When HoNa2SbS4 in P2/m is calculated with r2SCAN shifted to the HSE06 gap (remark: 4f levels left out), the theoretical absorption onset energy minus bandgap is 0.28 eV, the direct absorption onset at α = 10 μm⁻¹ is 3.04 eV, the α_direct at λ = 589 nm is 0.00 per μm and the ideal solar conversion efficiency of a 0.5 micron thick PV cell without phonon-assisted absorption is 12.6 %. When UPd3Cs2Se6 in Fmmm is calculated with r2SCAN+rVV10 shifted to the HSE06 gap, the theoretical absorption onset energy minus bandgap is 0.09 eV, the direct absorption onset at α = 10 μm⁻¹ is 2.71 eV, the α_direct at λ = 589 nm is 3.4 per μm and the ideal solar conversion efficiency of a 0.5 micron thick PV cell without phonon-assisted absorption is 25.2 %. We ran r2SCAN shifted to the HSE06 gap on Sr2CmOsO6 in P21/c and found that its theoretical absorption onset energy minus bandgap is 0.65 eV, its direct absorption onset at α = 10 μm⁻¹ is 2.71 eV, its α_direct at λ = 589 nm is 0.00 per μm and its ideal solar conversion efficiency of a 0.5 micron thick PV cell without phonon-assisted absorption is 8.2 %. We ran r2SCAN shifted to the HSE06 gap on Ag2CaO4 in Pbcm and found that its theoretical absorption onset energy minus bandgap is 0.22 eV, its direct absorption onset at α = 10 μm⁻¹ is 2.58 eV, its α_direct at λ = 589 nm is 0.00 per μm and its ideal solar conversion efficiency of a 0.5 micron thick PV cell without phonon-assisted absorption is 14.0 %. We ran r2SCAN+rVV10 shifted to the HSE06 gap on Bi4CaS7 in Cm and found that its theoretical absorption onset energy minus bandgap is 0.16 eV, its direct absorption onset at α = 10 μm⁻¹ is 2.44 eV, its α_direct at λ = 589 nm is 1.4 per μm and its ideal solar conversion efficiency of a 0.5 micron thick PV cell without phonon-assisted absorption is 22.2 %. When TaTl3Se2S2 in Fmm2 is calculated with r2SCAN shifted to the HSE06 gap with spin–orbit coupling, the theoretical absorption onset energy minus bandgap is 0.38 eV, the direct absorption onset at α = 10 μm⁻¹ is 2.82 eV, the α_direct at λ = 589 nm is 0.00 per μm and the ideal solar conversion efficiency of a 0.5 micron thick PV cell without phonon-assisted absorption is 11.6 %. When PuBa5N4F2 in Amm2 is calculated with r2SCAN shifted to the HSE06 gap, the theoretical absorption onset energy minus bandgap is 0.40 eV, the direct absorption onset at α = 10 μm⁻¹ is 2.80 eV, the α_direct at λ = 589 nm is 0.75 per μm and the ideal solar conversion efficiency of a 0.5 micron thick PV cell without phonon-assisted absorption is 17.2 %. We ran r2SCAN+rVV10 shifted to the HSE06 gap on C13H9FN4O4 in P-1 and found that its theoretical absorption onset energy minus bandgap is 0.03 eV, its direct absorption onset at α = 10 μm⁻¹ is 2.56 eV, its α_direct at λ = 589 nm is 0.00 per μm and its ideal solar conversion efficiency of a 0.5 micron thick PV cell without phonon-assisted absorption is 12.9 %. We ran r2SCAN shifted to the HSE06 gap on SnPbSr2O6 in P21/c and found that its theoretical absorption onset energy minus bandgap is 0.34 eV, its direct absorption onset at α = 10 μm⁻¹ is 2.96 eV, its α_direct at λ = 589 nm is 0.00 per μm and its ideal solar conversion efficiency of a 0.5 micron thick PV cell without phonon-assisted absorption is 8.6 %. When ZrCs2I5Br in I4mm is calculated with r2SCAN+rVV10 shifted to the HSE06 gap, the theoretical absorption onset energy minus bandgap is 0.13 eV, the direct absorption onset at α = 10 μm⁻¹ is 3.01 eV, the α_direct at λ = 589 nm is 0.00 per μm and the ideal solar conversion efficiency of a 0.5 micron thick PV cell without phonon-assisted absorption is 8.4 %. When GaInSeS in P3m1 is calculated with r2SCAN+rVV10 shifted to the HSE06 gap, the theoretical absorption onset energy minus bandgap is 0.10 eV, the direct absorption onset at α = 10 μm⁻¹ is 2.93 eV, the α_direct at λ = 589 nm is 2.6 per μm and the ideal solar conversion efficiency of a 0.5 micron thick PV cell without phonon-assisted absorption is 27.5 %. When Zn3YAs3 in P63/mmc is calculated with r2SCAN shifted to the HSE06 gap, the theoretical absorption onset energy minus bandgap is 1.06 eV, the direct absorption onset at α = 10 μm⁻¹ is 2.21 eV, the α_direct at λ = 589 nm is 6.8 per μm and the ideal solar conversion efficiency of a 0.5 micron thick PV cell without phonon-assisted absorption is 8.0 %.